| formula | theory | result |
|---|---|---|
| cubic boron phosphide (110)/orthorhombic RbO (011) heterostructure | r²SCAN+rVV10 with HSE06 band edges | valence offset (film less substrate) -0.357 eV; conduction offset (film less substrate) -1.91 eV |
| I4/mmm Rb2CaH4(001) on I4/mmm CaO2(001) | r²SCAN+rVV10 with HSE06 band edges | valence offset (film less substrate) 0.69 eV |